compound  symmetry  theory  volume [Å^3/atom]
RhPd7Se  Amm2  DFT-PBE  15.9
CaCu2  Imma  DFT-r2SCAN  18.1